Computed values

Crystal  Space group  Case  Functional  Remark  Result  measured
CaCo2AsP  I4mm  -  r2SCAN meta-GGA  -  average QTAIM charge of Ca 1.40 e; average QTAIM charge of Co 0.03 e; average QTAIM charge of As -0.69 e; average QTAIM charge of P -0.77 e  -
delafossite copper scandium oxide  R-3m  native O interstitial, growth conditions most conducive to defect formation  r²SCAN with HSE06 band edges  -  defect formation energy ΔHD,q (q = +1, EF = EV) 0.46 eV; defect formation energy ΔHD,q (q = 0, EF = EV) 1.11 eV; defect formation energy ΔHD,q (q = -1, EF = EV) 2.87 eV; defect formation energy ΔHD,q (q = -2, EF = EV) 5.16 eV  -
Mg3SbP  P6_3cm  -  HSE06+D3  -  formation enthalpy -0.58 eV atom⁻¹  -
Hf2FeIr  Fm-3m  -  r2SCAN meta-GGA  -  B0 187 GPa  -
Sn2Pb2SeTe3  I4/mmm  -  PET-OMAD-S (machine-learned potential)  -  G_VRH 20.77 GPa; Hill-averaged Young's modulus 53.29 GPa; C11 116.7 GPa; C12 4.00 GPa; C13 2.24 GPa; C33 117.1 GPa  -
Al2CS  I-42d  at T = 300 K  r2SCAN meta-GGA  -  frequency below which phonons contribute 50% of κL 131 cm⁻¹; frequency below which phonons contribute 90% of κL 268 cm⁻¹  -
SnC6P2H18Cl4  P2_1/c  -  r²SCAN+rVV10  -  crystal lattice energy 159.5 kJ/mol  -
HfZrO4  Pc  W on Hf's site next to a vacancy of Zr, an ordered alloy  HSE06 hybrid DFT  the host may rearrange around W_Hf–v_Zr(+1); a level of W_Hf–v_Zr may be missing  ε(1+/0) − Ev 1.55 eV; Ec − ε(1+/0) 4.04 eV  -
VNi3/ZnTe(001) metal-semiconductor junction  -  -  r²SCAN with HSE06 band edges  this method failed its lab check  n-type Schottky barrier height 1.32 eV; p-type Schottky barrier height 0.64 eV  -
AgScS2  P-3m1  -  HSE06 + spin-orbit coupling  -  undoped thermopower S at 900 K with relaxation time inversely proportional to the DOS 221 μV/K  -
LiIn2SbTe2  I-4m2  -1.5% equibiaxial strain in (110)  r2SCAN meta-GGA  without LO-TO splitting  highest optical phonon frequency at Γ 331 cm⁻¹  -
InGa3Sb2As2  P3m1  +1.2% uniaxial strain along [1-100]  PET-MAD-S 1.6 (machine-learned potential)  -  V/N 27.4 Å^3/atom  -
Sr5(BO3)3F  Pnma  -  HSE06 hybrid DFT  -  high-frequency relative permittivity 2.75; index of refraction (n) 1.66; Δn 0.032; electronic zero-frequency reflectivity R(0) 0.061; electronic polarizability volume 22.0 Å³ per formula unit  -
CuAl2O4  I41/amd  -  HSE06 hybrid DFT  -  formation enthalpy -2.43 eV atom⁻¹  CuAl2O4 (Fd-3m): formation enthalpy -1823 kJ/mol (298 K)
C18H6F6N2O4  P2_1/c  vacancy on the F sublattice, 4e site (0.33, 0.02, 0.72), in equilibrium with the decomposition products of the host  r²SCAN+rVV10 with HSE06 band edges  further charges may be stable  defect formation energy ΔHD,q (q = 0, EF = EV) 1.44 eV  -
YCuGa2  Cmcm  -  r2SCAN meta-GGA  -  interband contribution to ε2 at 0.5 eV 48; interband contribution to ε2 at 0.75 eV 31; interband contribution to ε2 at 1 eV 20; interband contribution to ε2 at 1.25 eV 18; interband contribution to ε2 at 1.5 eV 14; interband contribution to ε2 at 2 eV 12  -
AgZn3Ga3  P6_3/m  -  r2SCAN meta-GGA  -  CIE 1976 lightness 95; CIE 1976 a* coordinate 0.00; b* value 0.00; CIELAB chroma C* 0.00  -
MgZr4InN2  P-6m2  -  r2SCAN meta-GGA  -  C11 225 GPa; C12 50.4 GPa; C13 84.0 GPa; C33 192 GPa; C44 73.5 GPa  -
Sc4AgIn  C2/m  -  r2SCAN meta-GGA  -  interstitial electron count per f.u. 0.21  -
Sr2TaNbO7  Cm  -3% equibiaxial strain in (001)  DFT (PBEsol)  -  softest optical mode frequency at q = 0 (negative if unstable) 61.09 cm⁻¹; mean electronic dielectric constant ε∞ 3.428; directionally averaged long-wavelength refractive index 1.851  -
Sr6Si2O  P21/c  -  r2SCAN meta-GGA  -  energy above the convex hull 72 meV/atom; E_coh per atom 3.46 eV atom⁻¹; ρ 3.50 g cm⁻³  -
Si2ON2 (disilicon dinitride oxide)  Cmc2_1  O-site S  r²SCAN with HSE06 band edges  -  number of unpaired electrons per defect of charge +1 1; number of unpaired electrons per defect of charge 0 0.00; number of unpaired electrons per defect of charge -2 0.00  -
ZnTa2O6 (zinc tantalate)  C2/m  -  HSE06 hybrid DFT  -  calculated band gap 5.63 eV  ZnTa2O6 (Pbcn): band gap 4.36 eV
Mn2Pd5Sn  Pbam  -  r2SCAN meta-GGA  -  net magnetic moment μ 0.00 Bohr magnetons per atom  -
AlSbO4 (aluminium antimonate)  Cmmm  -  r2SCAN meta-GGA  -  closest Al–O contact distance 1.92 Å; closest Sb–O contact distance 1.95 Å  -
Sr3Al2As4  C2/c  -  HSE06 + spin-orbit coupling  -  σ/τ (undoped, best-conducting axis, 900 K) 0.00019 ×10¹⁸ per Ω m s; second-largest principal value of intrinsic σ/τ at 900 K 9.2e-05 ×10¹⁸ per Ω m s; σ3/τ (undoped, 900 K) 5.7e-05 ×10¹⁸ per Ω m s  -
CaTa3ON5  P3_1  -  HSE06 hybrid DFT  -  calculated band gap 3.12 eV  -
Rb4PaNp3O12  C2/m  -  r2SCAN meta-GGA  -  magnitude of ms(Np) with SOC 1.66 μ_B; net spin moment with SOC 1.88 μB per formula unit  -
CaSnS2  P2_1/m  at the lattice parameters of SrSnS2  HSE06 hybrid DFT  -  calculated band gap 1.02 eV  -
LiTiO(PO4) (lithium titanium oxyphosphate)  Pnma  -  r2SCAN meta-GGA  -  √⟨u²⟩ per Cartesian component for Li at 0 K 0.094 Å; √⟨u²⟩ per Cartesian component for Ti at 0 K 0.038 Å; √⟨u²⟩ per Cartesian component for P at 0 K 0.038 Å; √⟨u²⟩ per Cartesian component for O at 0 K 0.057 Å  -
PdCuAu5  Cmmm  -  r2SCAN meta-GGA  -  interband contribution to ε2 at 0.5 eV 60; interband contribution to ε2 at 0.75 eV 29; interband contribution to ε2 at 1 eV 17; interband contribution to ε2 at 1.25 eV 14; interband contribution to ε2 at 1.5 eV 13; interband contribution to ε2 at 2 eV 12  -
C8H8Cl2CoN2S2  C2/c  -  r²SCAN+rVV10  -  opposite-spin valence band edge below the VBM 0.39 eV; E_CBM(opposite spin) − E_CBM 0.43 eV  -